Within r²SCAN+rVV10, Tl₂BaCeSe₄ [P2/m] is found to have an energy above hull of 53 meV/atom, a cohesive energy of 4.20 eV/atom, a density of 6.47 g/cm³ and a formation energy with spin-orbit coupling of -1.405 eV/atom.
Within r2SCAN, Ba₃RuO₆ [P2₁/c] is found to have an energy above hull of 57 meV/atom, a cohesive energy of 5.21 eV/atom and a density of 6.06 g/cm³.